DFT results

We ran r2SCAN on Sr3Pt2Ga4 in C2/m and found that its heat of formation is -0.77 eV per atom. We ran PET-OMat-S (machine-learned potential) on VCuZn₂ in P4/mmm (remark: not the ground state) and found that its heat of formation is 0.05 eV per atom. We ran vdW-DF-cx on CuAlSTe in Ama2 (remark: doubtful: it includes the strain energy of another functional's geometry) and found that its heat of formation is -0.47 eV per atom. When V₂Fe₃Zn₂ in Cmmm is calculated with r2SCAN, the heat of formation is 0.03 eV per atom. We ran r2SCAN on LiRuGa₂ in Fm3̄m and found that its heat of formation is -0.36 eV per atom. When Mn₂RuAuSb₂ in P4̄m2 is calculated with PBEsol, the heat of formation is 0.08 eV per atom. We ran vdW-DF2 on A15 Nb3Ge in Pm-3n and found that its heat of formation is -0.11 eV per atom. We ran r2SCAN on La4PdN in C2/c and found that its heat of formation is -0.71 eV per atom.